Calculations on Ga18O18(AsO4)5(PO4) (space group P1) with r²SCANh yield a total spin moment of 0.00 μB/formula unit. Calculations on HfCoGe (space group Pnma) with r2SCAN meta-GGA yield a total spin moment of 0.92 μB/formula unit. Calculations on TaRuPd2 (space group P4/mmm) with r2SCAN meta-GGA yield a total spin moment of 0.00 μB per formula unit. Calculations on CuGdGe (space group P6₃/mmc, No. 194) with DFT (PBEsol) (remark: other calculations of this phase find no net moment) yield a magnetic moment per formula unit of 7.04 μB. Calculations on Ge₂Ru₂Sn (space group P4̄c2, No. 116) with r2SCAN meta-GGA yield a net magnetic moment of 0.00 μB/formula unit. Calculations on CsNb₂O₈U (space group P3̄m1, No. 164) with r²SCAN+U yield a net magnetic moment per formula unit of 1.00 μB. With r2SCAN meta-GGA, we obtain for Hf₅N₆Ti (space group C2/m, No. 12) a magnetic moment of 0.00 μB/formula unit. With mBJ, we obtain for Fe₂HfO₆Pb (space group R3, No. 146) a net magnetic moment of 0.00 μB/formula unit. With r2SCAN meta-GGA, we obtain for Ge₃Mn₂O₁₈Sr₆Ti (space group P3̄m1, No. 164) a net moment of 0.00 μB per formula unit. With r2SCAN meta-GGA, we obtain for Ca₃Lu₂O₁₂Sn₃ (space group Ia3̄d, No. 230) a total spin moment per formula unit of 0.00 μB. Calculations on CrRh₂Te₄ (space group C2/m, No. 12) with r2SCAN meta-GGA yield a magnetic moment per formula unit of 0.00 μB. Calculations on C₄In₂Sr (space group P6/mmm, No. 191) with r²SCAN+rVV10 yield a total spin moment of 0.00 μB/formula unit. With r²SCAN+U, we obtain for Mn4GaGeW2O12 (space group P-1) a net moment of 0.00 μB per formula unit. Calculations on Sn₄Y₃ (space group Cmcm, No. 63) with r2SCAN meta-GGA yield a magnetic moment of 0.00 μB per formula unit. With r²SCAN+rVV10, we obtain for chromium(II) iodide (CrI₂) (space group I4₁/amd, No. 141) a net moment of 0.00 μB per formula unit. With r²SCAN+SOC, we obtain for FeIr₂Zn (space group P4/mmm, No. 123) a magnetic moment per formula unit of 0.01 μB. Calculations on CoCuPt₂ (space group Cmmm, No. 65) with r2SCAN meta-GGA yield a total spin moment of 0.00 μB per formula unit. With HSE06 hybrid DFT, we obtain for Al₃Mn (space group P4₂/mnm, No. 136) (remark: other calculations of this phase find no net moment) a magnetic moment of 1.0 μB/formula unit. Calculations on Na3GdCl6 (space group R3) with r²SCAN+rVV10 yield a total spin moment of 7.0 μB per formula unit. With r²SCAN+U, we obtain for O₅TiW (space group Cm, No. 8) a magnetic moment per formula unit of 0.00 μB. With DFT (PBEsol), we obtain for B₄FeLa₂Rh₄ (space group Fmmm, No. 69) a net magnetic moment of 0.00 μB/formula unit. Calculations on hexagonal BaVS3 (space group P63/mmc) with DFT-LDA yield a net magnetic moment per formula unit of 0.73 μB. With r2SCAN meta-GGA, we obtain for titanium dioxide(H) a magnetic moment of 0.00 μB/formula unit. With r2SCAN meta-GGA, we obtain for AgCuO₄Y₂ (space group P6̄m2, No. 187) a total spin moment of 0.00 μB/formula unit.